First-principles data

Calculations on tetragonal La4Mg3Zn intermetallic (space group P4/mmm) with r²SCAN yield a ρ × λ (worst axis) of 25.4 ×10⁻¹⁶ Ω m².

Calculations on orthorhombic francium beryllium hydride Fr2BeH4 (space group Pnma) with r²SCAN yield an electron mass parallel to the a-axis of 0.64 m_0, an electron effective mass along b of 0.66 m_0 and an electron effective mass along [001] of 0.94 m_0.

With HSE, we obtain for Cs4Mn3SnCl12 (space group Im-3m) a theoretical bandgap of 3.8 eV.

Calculations on tetragonal Zr2Mo3Tc4Pb intermetallic (space group P4/mmm) with GGA-PBEsol yield a shear modulus of 68 GPa and a modulus of elasticity of 182 GPa.

Calculations on LaZnSi (space group P63/mmc) with r²SCAN yield a K_0 of 81 GPa.

Calculations on tetragonal barium strontium iron oxide BaSr2Fe2O6 (space group I4/mmm) with r2SCAN+U shifted to the HSE06 gap yield a RI at 589 nm (polarization ⊥ c) of 2.13 and a n_c(589 nm) of 2.08.

Calculations on SrInGaO4 (space group P2/c) with r²SCAN yield a volume per atom of 14 Å^3/atom.

Calculations on tetragonal SrAu6Zn intermetallic (space group P4/mmm) with r²SCAN yield an unscreened Drude ħω_p of 5.28 eV, a minimum unscreened plasma energy over polarizations of 5.16 eV, a plasmonic figure of merit −ε′/ε″ at 633 nm of 1.2, an opaque-surface solar absorptance α_sol of 30 %, a daylight transmittance of a 10 nm film of 41 % and a hyperbolic window width of 0.00 eV.

With r²SCAN, we obtain for tetragonal HfTiInAl intermetallic (space group P4mm) an E_form of -0.3 eV atom⁻¹.

With r2SCAN+rVV10 shifted to the HSE06 gap, we obtain for triclinic C22H16N2O14 (space group P-1) a n(589 nm) at 38° from the a axis of 1.59, a refractive index for 589 nm light polarised at an angle of 48° to the b-axis of 1.92 and a RI at 589 nm (12° from the c axis) of 2.09.

Calculations on tetragonal V5Cr4Au intermetallic (space group P4/mmm) with r²SCAN yield a 3d-projected local density of states at the Fermi level per eV per vanadium atom of 0.97, a 3d-projected local density of states at the Fermi level per eV per chromium atom of 0.47 and a 5d-projected local density of states at the Fermi level per eV per gold atom of 0.12.

With r2SCAN+rVV10, we obtain for monoclinic nickel iridium telluride Ni5IrTe12 (space group C2/m) a mean atoms-in-molecules (AIM) basin volume for Ni of 12.3 Å^3, a mean atoms-in-molecules (AIM) basin volume for Ir of 20.2 Å^3 and a mean atoms-in-molecules (AIM) basin volume for Te of 28.9 Å^3.

With r2SCAN with HSE06 band edges, we obtain for substitutional Al on the Mg site in cubic magnesium mercury sulfide Mg3HgS4 (space group P-43m) a transition level ε(+/0) measured from the VBM of 2.93 eV and a transition level ε(+/0) measured down from the CBM of 0.04 eV.

With r2SCAN with HSE06 band edges, we obtain for substitutional Mg on the Al site in tetragonal silver gallium aluminum sulfide Ag2GaAlS4 (space group I-4) (in the growth limit that most favours this defect) (remark: further charges may be stable) a formation energy in the -1 charge state with the Fermi level at the valence band maximum of 1.53 eV.

With r²SCAN, we obtain for rhombohedral sodium cerium plutonium sulfide Na4CePu3S8 (space group R-3m) a J_s of 0.48 T.

With r2SCAN+rVV10, we obtain for hexagonal In6GaBi4 intermetallic (space group P-6m2) a ρ × λ (worst axis) of 27.5 ×10⁻¹⁶ Ω m².

With r2SCAN+rVV10, we obtain for tetragonal TiAl3 (101) deposited on hexagonal CdS (10-10), fit 2 a smallest cross-interface atomic separation of 2.26 Å and an interface dipole Δ of -0.120 eV.

Calculations on Ba3Tm2O5F2 (space group I4/mmm) with r²SCAN yield an electron effective mass m_n* (density of states) of 0.54 m_0, a conduction-band effective DOS at 300 K of 1e+19 cm⁻³, a ΔE to next CB of 0.12 eV, an effective mass of a hole (m*_h) of 1.4 m_0, a hole DOS mass m_dh of 4.5 m_0 and a N_v at 300 K of 2.4e+20 cm⁻³.

Calculations on orthorhombic lithium iridium hydride Li3IrH6 (space group Pnma) with r²SCAN yield a mean atoms-in-molecules (AIM) basin volume for Li of 3.6 Å^3, a mean atoms-in-molecules (AIM) basin volume for Ir of 21.5 Å^3 and a mean atoms-in-molecules (AIM) basin volume for H of 8.8 Å^3.

With r²SCAN, we obtain for hexagonal vanadium beryllium silicide V2Be3Si (space group P63/mmc) an E_form of -0.5 eV atom⁻¹.

With r²SCAN, we obtain for orthorhombic MgIr2Al3 intermetallic (space group Cmmm) an unscreened Drude ħω_p of 6.32 eV, a minimum unscreened plasma energy over polarizations of 5.62 eV, a lowest plasmon energy ħω_pl of 18.42 eV, a plasmonic figure of merit −ε′/ε″ at 633 nm of 0.95, an opaque-surface solar absorptance α_sol of 36 % and a daylight transmittance of a 10 nm film of 64 %.

Calculations on Co2Pd3Pt (space group C2/m) with r2SCAN+SOC yield a μ_orb of Pt (spins ∥ b) of 0.125 μ_B.

Calculations on monoclinic NiCo(PO4)2 (space group P21/m) with r2SCAN+U yield a distance to the convex hull of 103 meV atom⁻¹ and a mass density of 3.95 g cm⁻³.

With MACE-MPA-0 (machine-learned potential), we obtain for rhombohedral potassium indium chloride KInCl3 (space group R3) a K_0 of 16 GPa.